Simulation summary

- BiMnSe2Br in Pnma: r²SCAN+rVV10 and PBEsol+U ε_s 26.5
- C7H7BrN2O in P21, no. 4: r²SCAN+rVV10 formation enthalpy -0.20 eV/atom
- ordered Ga0.25Al0.75P in P-43m, no. 215, p-type carriers: r²SCAN + SOC Seebeck coefficient at 600 K and a carrier concentration of 1e+18 cm⁻³ 675 μV/K, Seebeck coefficient at 600 K and a carrier concentration of 1e+19 cm⁻³ 477 μV/K, Seebeck coefficient at 600 K and a carrier concentration of 1e+20 cm⁻³ 282 μV/K, Seebeck coefficient at 600 K and a carrier concentration of 1e+21 cm⁻³ 110 μV/K
- Pd9VMg2 in P4/mmm, no. 123: DFT (r2SCAN) (remark: metallic, and in good metals electrons carry most of the heat) Pugh's ductility index (B/G) 2.83, P-wave velocity V_P 4.82 km s⁻¹, transverse wave speed c_T 2.36 km s⁻¹, mean acoustic wave velocity 2.65 km s⁻¹, θ_D 321 K, lower limit of lattice thermal conductivity 0.88 W/m·K
- ReTi2 in P-3m1, no. 164: r²SCAN, for the best-conducting or the mean polarisation (remark: above a zero of ε1 at 1.85 eV that is too damped to count) ħω_p of the lowest plasmon (most conductive polarisation or polarisation average) 13.65 eV
- bromobenzeneboronic acid in P-1, no. 2: hybrid DFT (HSE06) calculated energy band gap 4.58 eV
- ZnNi3B2 in C2/m, no. 12: DFT (r2SCAN) unscreened free-carrier plasma energy ħω_p 3.83 eV, minimum Drude plasma frequency over polarization directions 3.17 eV, energy of the lowest plasmon mode 14.09 eV, fraction of incident sunlight absorbed by an opaque specimen 45 %, fraction of daylight transmitted by a 10-nm-thick film 25 %, width of the energy range where the principal components of Re ε differ in sign 0.00 eV
- IrRhVTa in I-4m2, no. 119: DFT (r2SCAN) N(E_F) 0.58 per eV per atom
- yttrium oxytelluride in Fddd, no. 70: DFT (r2SCAN) rms displacement of Te along the a axis at 298 K 0.105 Å, square root of the b-axis mean-square displacement of Te at 298 K 0.078 Å, root mean square atomic displacement (Te, ∥ c, 298 K) 0.082 Å
- CoSrP in P4/nmm, no. 129: r²SCAN+rVV10 magnitude of C_Q(Co) 22.5 MHz, highest-frequency Co NQR line 4.81 MHz, main component V_zz of the EFG tensor at P 0.77 ×10²¹ V/m², asymmetry parameter of the electric field gradient at P 0.00
- AuCo2Y5 in I4/mcm, no. 140: DFT (r2SCAN) N(E_F) 0.83 per eV per atom
- MgTe2O5 in Pbcn, no. 60, Li dopant on a Mg site (LiMg), in the growth limit that most favours this defect: r²SCAN with HSE06 band edges formation energy E_f of the defect with charge 0 for a Fermi level at the top of the valence band 1.36 eV, formation energy E_f of the defect with charge -1 for a Fermi level at the top of the valence band 1.41 eV
- NiAs-type CuSn, +1% (0001) biaxial strain: hybrid DFT (HSE06) min. optical phonon freq. at Γ (imag. as negative) 97.32 cm-1
- Sc3SiS2 in Immm, no. 71, neutral Si-on-S antisite (SiS), 30-atom supercell: WC density of states N(E) averaged over approximately E_F ± 0.4 eV 0.284 states/eV per atom
- Pb2BaTe3 in P-3m1, no. 164: SCAN+rVV10 m_h* (harmonic average over directions) 0.290 mₑ
- YZr5Si5O24P in C222, no. 21: DFT (r2SCAN) mean Bader effective charge Q_B of Y 2.31 e, mean Bader effective charge Q_B of Zr 2.77 e, mean Bader effective charge Q_B of Si 3.32 e, mean Bader effective charge Q_B of P 3.89 e, mean Bader effective charge Q_B of O -1.53 e
- P-421c Pd4S(001) on Pbca HfO2(010): r²SCAN+rVV10 (remark: this method failed a lab check: work of separation) work of separation 1.67 J m⁻²
- Ba2SiSe2S2 in P21/m, no. 11: r²SCAN+rVV10 VB1–VB2 splitting 0.08 eV
- (311)-oriented Cu16Mg6Si7 surface in Fm-3m, no. 225: DFT (r2SCAN) surface energy γ 1.38 J m⁻²
- BiSnMg4 in C2/m, no. 12: DFT (r2SCAN) mean Bader effective charge Q_B of Mg 1.43 e, mean Bader effective charge Q_B of Sn -3.17 e, mean Bader effective charge Q_B of Bi -2.54 e
- Fe3LaO6 in Pna21, no. 33: r²SCAN+U+rVV10 formation enthalpy -2.23 eV/atom
- RhW4Nb5 in P4/mmm, no. 123: DFT (r2SCAN) modulus of elasticity in shear 72.5 GPa, Young's modulus E 198 GPa, Poisson ratio (ν) 0.36, density 13 g cm⁻³, B 240 GPa, universal anisotropic index 0.44
- B2 FeTi: DFT (LDA) net magnetic moment μ 0.00 μB/atom
- Y6Ir5Ag in Immm: DFT (r2SCAN) width of the energy range where the principal components of Re ε differ in sign 0.00 eV, interband ε_2 averaged over 800–2500 nm 47